Compound, Symmetry, Method, Result
TlBa₂NaI₆, "R3, No. 146", r2SCAN+D4, unit-cell volume (hexagonal axes) 1450 Å³; number of atoms in the cell 30
Ca(SCN)₂ (calcium thiocyanate), "Pnnm, No. 58", DFT (r2SCAN), unit cell volume 284.3 Å³; number of formula units Z 2; volume per atom 20.31 Å³
zincblende SiGe, "F4̄3m, No. 216", DFT (LDA), conventional cell volume (8 atoms) 164.7 Å³; volume per atom 20.59 Å³
Ta4Nb3, P6/mmm, AM05, unit cell volume 127.0 Å³; number of atoms in the cell 7
KSbBr₂Cl₂, "P2/c, No. 13", r2SCAN+rVV10, volume of the unit cell (Z = 2) 378.6 Å³
NaSr3PbB3N6, R-3m, PET-OMAD-S (machine-learned potential), cell volume (hexagonal axes) 630.4 Å³; number of atoms in the cell 42; volume per atom 15.01 Å³
CdBeSe₂, "Pmn2₁, No. 31", DFT (PBEsol), unit cell volume (8 atoms) 174.0 Å³; volume per atom 21.74 Å³
CaSrBa₂Te₄, "P2/m, No. 10", hybrid DFT (HSE06), cell volume 313.4 Å³; number of atoms in the cell 8; volume per atom 39.17 Å³
Sc₂TbRb₃Se₆, "C2/m, No. 12", r2SCAN+rVV10, unit cell volume (Z = 2) 676.3 Å³
C2H9N4O4As, Cc, rVV10, volume of the unit cell 741.1 Å³; number of formula units Z 4; volume per atom 9.264 Å³
VHfO₄, "C2/m, No. 12", hybrid DFT (HSE06), volume of the unit cell 308.5 Å³; number of formula units Z 4
Zr6Al6Sn2C9, P-3m1, r2SCAN+rVV10, cell volume (Z = 1) 313.9 Å³; volume per atom 13.65 Å³
rutile SnO2, P42/mnm, PBE0, unit cell volume (6 atoms) 72.06 Å³; volume per atom 12.01 Å³
InGa3Al3Sb7, R3m, DFT (r2SCAN), "unit cell volume (hexagonal axes, 42 atoms) 1260 Å³"
AuAgNa₂Se₂, "P6̄m2, No. 187", hybrid DFT (HSE06), conventional cell volume (6 atoms) 138.8 Å³
Cd5MnSe2Te4, Cm, DFT (PBE), unit cell volume (24 atoms) 796.0 Å³